First-principles data

[r2SCAN+rVV10] C15H11F3N2O2Pd (Cc): mean net atomic charge of N from Bader analysis = -1.31 e, mean net atomic charge of H from Bader analysis = 0.09 e, mean net atomic charge of Pd from Bader analysis = 0.73 e, mean net atomic charge of C from Bader analysis = 0.36 e, mean net atomic charge of O from Bader analysis = -1.24 e, mean net atomic charge of F from Bader analysis = -0.68 e
[r2SCAN+rVV10] C6H10N18O4 (P21/c): mean net atomic charge of C from Bader analysis = 1.00 e, mean net atomic charge of H from Bader analysis = 0.49 e, mean net atomic charge of O from Bader analysis = -0.47 e, mean net atomic charge of N from Bader analysis = -0.50 e
[r²SCAN] ZrNi4Al (F-43m): mean net atomic charge of Zr from Bader analysis = 1.57 e, mean net atomic charge of Ni from Bader analysis = -0.65 e, mean net atomic charge of Al from Bader analysis = 1.03 e
[r²SCAN] potassium platinum carbide K2PtC2 (P-3m1): mean net atomic charge of K from Bader analysis = 0.80 e, mean net atomic charge of Pt from Bader analysis = -0.38 e, mean net atomic charge of C from Bader analysis = -0.61 e
[r²SCAN] intermetallic LaPd2Ga4 (Pnma): mean net atomic charge of La from Bader analysis = 1.53 e, mean net atomic charge of Pd from Bader analysis = -0.99 e, mean net atomic charge of Ga from Bader analysis = 0.11 e
[r²SCAN] intermetallic Sc5ZrRu4 (P4/mmm): mean net atomic charge of Sc from Bader analysis = 1.43 e, mean net atomic charge of Zr from Bader analysis = -0.50 e, mean net atomic charge of Ru from Bader analysis = -1.66 e
[r²SCAN] Sc2RuCu (Fm-3m): mean net atomic charge of Sc from Bader analysis = 1.49 e, mean net atomic charge of Ru from Bader analysis = -1.95 e, mean net atomic charge of Cu from Bader analysis = -1.03 e
[r2SCAN+rVV10] potassium cadmium gold sulfide KCdAuS2 (P2/c): mean net atomic charge of K from Bader analysis = 0.83 e, mean net atomic charge of Cd from Bader analysis = 0.92 e, mean net atomic charge of Au from Bader analysis = -0.05 e, mean net atomic charge of S from Bader analysis = -0.85 e